Cu2HgGeS4 in Ama2 by MACE-MPA-0 (machine-learned potential) -> cell volume (32 atoms) 665.9 Å³, volume per atom 20.81 Å³
strontium carbonate (SrCO3) in R32 by DFT (PBEsol) -> unit cell volume (hexagonal axes) 214.2 Å³, number of formula units Z 3
Ta4Nb2Mo3W3 in I4/mmm by HSEsol -> unit cell volume 390.6 Å³, number of atoms in the cell 24, volume per atom 16.27 Å³
VFeNi6 in P4/mmm by r2SCAN meta-GGA -> cell volume V (Z = 1) 86.80 Å³
CdCaPCl in P-6m2 by PET-OMat-S+D3(BJ) (machine-learned potential) -> unit cell volume (4 atoms) 106.4 Å³
CoPtFe6 in P-6m2 by EAM (force field) (remark: not the ground state) -> unit cell volume (8 atoms) 92.91 Å³
LiAlI4 in Pc by r²SCAN+rVV10 -> conventional cell volume (Z = 2) 458.8 Å³
ordered PbTe0.75S0.25 in Pm-3m by DFT (PBEsol) -> volume of the unit cell 252.5 Å³, number of atoms in the cell 8